Rh6Ga3Si in Pmn21 was studied in r2SCAN, where its unit cell volume (Z = 2) equals 270.0 Å³ and its volume per atom equals 13.50 Å³. Within PET-OMat-S (machine-learned potential), PdNiSi4 in R-3m (remark: doubtful: it relaxed to a cell whose proportions differ from the given one's by over 8%) is found to have a unit cell volume (hexagonal axes, Z = 3) of 267.1 Å³. BaNi2Sn2O7 in I4/mmm was studied in rigid-ion Morse (force field) (remark: not the ground state), where its unit cell volume (Z = 2) equals 292.5 Å³. Hf2Ti4SiGeO16 in I222 was studied in MACE-MPA-0 (machine-learned potential), where its unit cell volume equals 568.3 Å³ and its number of atoms in the cell equals 48. Within r2SCAN, Nb2W4Mo3 in P-3m1 is found to have a unit cell volume (Z = 1) of 146.2 Å³ and a volume per atom of 16.25 Å³. CuAuBr2 in R-3m was studied in r2SCAN, where its unit cell volume (hexagonal axes) equals 256.7 Å³ and its number of atoms in the cell equals 12. Mn3Ta2O8 in I4_1/a was studied in vdW-DF-cx, where its unit cell volume (Z = 8) equals 1226 Å³ and its volume per atom equals 11.79 Å³. Within r2SCAN, TiNb2Ga3 in P2/m is found to have a unit cell volume of 96.00 Å³ and a number of formula units Z of 1.